| formula | space group | theory | result |
|---|---|---|---|
| NiSeO₃ | Pnma | r²SCAN+U shifted to the HSE06 gap | refractive index at long wavelengths 2.07; electronic permittivity 4.30; refractive index at 589 nm 2.12; birefringence at long wavelengths 0.148; birefringence at 589 nm 0.156; Abbe number 32 |
| SrBeTh₂N₄ (strontium beryllium thorium nitride) | Cmcm | r²SCAN shifted to the HSE06 gap | refractive index at long wavelengths 2.49; electronic permittivity 6.20; refractive index at 589 nm 2.64; birefringence at long wavelengths 0.070; birefringence at 589 nm 0.120; onset of direct absorption at 1 per μm 2.71 eV |
| RbCaAsO₄ | Cmcm | r²SCAN shifted to the HSE06 gap | refractive index at long wavelengths 1.68; electronic permittivity 2.83; refractive index at 589 nm 1.70; birefringence at long wavelengths 0.037; birefringence at 589 nm 0.038; Abbe number 55 |
| SrYInBr₆ (strontium yttrium indium bromide) | P3̄1c | r²SCAN+rVV10 shifted to the HSE06 gap | refractive index at long wavelengths 1.89; electronic permittivity 3.55; refractive index at 589 nm 1.95; birefringence at long wavelengths 0.020; birefringence at 589 nm 0.020; Abbe number 18 |